Computed values

Crystal  Space group  Theory  Result
cubic MgRhCuSn  F-43m  r²SCAN  cell volume V (16 atoms) 250.9 Å³
NiAs-type IrSn  P63/mmc  r²SCAN  cell volume V 77.64 Å³; number of atoms in the cell 4
trigonal InGaN2  P3m1  LAK  cell volume V (4 atoms) 55.79 Å³
triclinic InPS3Se  P1  r²SCAN  cell volume V (6 atoms) 155.5 Å³
hexagonal Lu4SnC2Sb  P-6m2  PET-OMAD-S (machine-learned potential)  cell volume V (8 atoms) 157.0 Å³; volume per atom 19.62 Å³
MgFeTi2O6  P1  PBE+U  cell volume V 107.3 Å³; number of atoms in the cell 10
monoclinic TiNiCu2  P21/m  PBEsol  cell volume V 97.52 Å³; number of atoms in the cell 8
Sr2InVO6  P4/mmm  PBEsol  cell volume V 127.3 Å³; number of atoms in the cell 10; volume per atom 12.73 Å³